H5K3Mn in I4/mcm, no. 140
functional: r2SCAN
largest spin moment within a sphere: 3.40 μB

Pt2Sr in Fd-3m, no. 227
functional: r2SCAN
shear modulus: 54.2 GPa
Young's modulus: 143 GPa
Poisson ratio: 0.32
density: 13.3 g/cm³
hydrostatic bulk modulus: 131 GPa
universal anisotropy index: 0.14
experimental value: density = 13.65 g/cm³ (Cu2Mg type (C15))

CrO5S in Pnma, no. 62
functional: HSE06
calculated least direct gap: 1.61 eV

Sr2Au3Al5 in Ibam
functional: r2SCAN
states at the Fermi level: 0.39 per eV per atom

Al2SSe3Zn in P1, no. 1, CB electrons
functional: r2SCAN with spin–orbit coupling
Seebeck coefficient at 300 K (doping 1e+18 per cm³): -319 μV/K
Seebeck coefficient at 300 K (doping 1e+19 per cm³): -142 μV/K
Seebeck coefficient at 300 K (doping 1e+20 per cm³): -46 μV/K

O16P4TbTm3 in Cm, no. 8
functional: r2SCAN
hole mass (along b): 2.3 m_e
hole mass (along [10−1]): 2.4 m_e
hole mass (along [101]): 8.2 m_e

CaHgLi in Cmcm, no. 63
functional: r2SCAN
interband ε2 (3 eV): 2.6
interband ε2 (5 eV): 2.6

C26H22Cu3N8O10 in P-1, no. 2
functional: r2SCAN+rVV10
bulk over shear modulus: 4.07
longitudinal sound speed: 4.33 km/s
transverse sound speed: 1.86 km/s
mean sound speed: 2.10 km/s
Debye temperature: 295 K
minimum lattice thermal conductivity: 0.99 W/(m K)